{"formula": "monoclinic magnesium zinc oxide Mg₅ZnO₆", "sg": "C2/m", "case": "F at the O position (FO), site 8j at 0.25 0.17 0.25, in the growth that favours it most", "xc": "r2SCAN with HSE06 band edges", "remark": "further charges may be stable", "midgap formation energy [eV]": 0.48}